Calculated properties

[r2SCAN+rVV10] MgHf2TaN5 (Cm, No. 8): net magnetic moment = 0.00 μB per formula unit
[DFT-HSE06] Mn2SnO4 (Cmmm, No. 65): M_tot per f.u. = 0.00 Bohr magnetons
[vdW-DF-cx] 3R-TaS2: magnetic moment = 0.00 μB/formula unit
[r2SCAN+U] Li5Mn2O2F5 (I4/mmm, No. 139): M_tot per f.u. = 0.00 Bohr magnetons
[DFT-r2SCAN] Ni3Cu (C2/m, No. 12): net magnetic moment = 1.86 μB/formula unit
[r2SCAN+rVV10] AlC2N3Te (Pmmn, No. 59): magnetic moment = 0.00 μB/formula unit
[DFT-r2SCAN] ScPtGa (Pnma): magnetic moment = 0.00 μB/formula unit
[DFT-PBEsol] NbV3O8 (P2/m, No. 10): M_tot per f.u. = 3.92 Bohr magnetons
[DFT-r2SCAN] LuPdPb (P-62m, No. 189): total magnetic moment = 0.00 μB/formula unit
[DFT-PBEsol] layered double perovskite BaLaCo2O6 (remark: doubtful): magnetic moment = 4.40 μB/formula unit
[OFR2] TaCo2Ni (I-4m2, No. 119): magnetic moment = 1.69 μB per formula unit
[r2SCAN+rVV10] SrPtGe3 (I4mm, No. 107): magnetic moment = 0.00 μB per formula unit
[r2SCAN+U+rVV10] KTlNiCl6 (P-31c): magnetic moment = 2.00 μB/formula unit
[r2SCAN+U] KPtCrF6 (F-43m, No. 216): net magnetic moment = 5.00 μB per formula unit
[DFT-r2SCAN] CaYF5 (C2/c): net moment per formula unit = 0.00 μB
[mBEEF] Fe2PtPdNi4 (P4/mmm) (remark: another spin order may be lower): magnetic moment = 10.44 μB per formula unit